DFT results

Crystal; Functional; Result
In0.9375Ga0.0625As/Al0.875Ga0.125As0.375Sb0.625 on In0.875Al0.125As(001); HSE06 + spin-orbit coupling; "conduction band offset Ec(Al0.875Ga0.125As0.375Sb0.625) − Ec(In0.9375Ga0.0625As) 1.16 eV; valence band offset Ev(In0.9375Ga0.0625As) − Ev(Al0.875Ga0.125As0.375Sb0.625) -0.0769 eV; calculated Eg(In0.9375Ga0.0625As) 0.322 eV; calculated Eg(Al0.875Ga0.125As0.375Sb0.625) 1.40 eV"
AlP/AlAs on AlAs0.5P0.5(001); HSE06 + spin-orbit coupling; "conduction band offset Ec(AlAs) − Ec(AlP) 0.292 eV; valence band offset Ev(AlP) − Ev(AlAs) -0.510 eV; calculated Eg(AlP) 2.05 eV; calculated Eg(AlAs) 1.84 eV"